First-principles data

Calculations on monoclinic Bi3InS6 (P2_1/m, monoclinic) with r2SCAN+rVV10 yield a volume of the conventional unit cell (20 atoms) of 487.4 Å³.

Calculations on cubic W3Nb (Pm-3n, cubic) with LDA yield a volume of the conventional unit cell of 129.3 Å³ and a number of atoms in the cell of 8.

With r2SCAN, we obtain for TaOsAs (F-43m) a volume of the conventional unit cell of 214.6 Å³ and a number of formula units Z of 4.

Calculations on TiNbAu8 (P4/m) with r2SCAN yield a volume of the conventional unit cell of 172.5 Å³ and a number of formula units Z of 1.

With PBE, we obtain for cubic BiF3 (Pm-3m, cubic) a volume of the conventional unit cell of 95.07 Å³ and a number of atoms in the cell of 4.

Calculations on tetragonal CaIr2Pb7 (I4/mmm, tetragonal) with HSE12s yield a volume of the conventional unit cell of 518.4 Å³ and a number of formula units Z of 2.

Calculations on trigonal CrI2 (P-31m, trigonal) with r2SCAN+rVV10 yield a volume of the conventional unit cell of 279.4 Å³ and a number of atoms in the cell of 9.

With MACE-MPA-0 (machine-learned potential), we obtain for orthorhombic Cu3ZnO4 (Imm2, orthorhombic) a volume of the conventional unit cell of 179.5 Å³ and a number of atoms in the cell of 16.

Calculations on FrNa2P (Pmmn) with mBEEF yield a volume of the conventional unit cell (Z = 2) of 256.1 Å³.

Calculations on orthorhombic NiZnSi (Imma, orthorhombic) with r2SCAN yield a volume of the conventional unit cell (12 atoms) of 165.5 Å³ and a volume per atom of 13.79 Å³.

With PBEsol+D3(BJ), we obtain for rhombohedral Ca2SrP2O8 (R-3m, rhombohedral) a volume of the conventional unit cell (hexagonal axes, Z = 3) of 442.1 Å³.

Calculations on orthorhombic In4SbAs3 (Pmn2_1, orthorhombic) with r2SCAN+rVV10 yield a volume of the conventional unit cell (16 atoms) of 474.6 Å³ and a volume per atom of 29.66 Å³.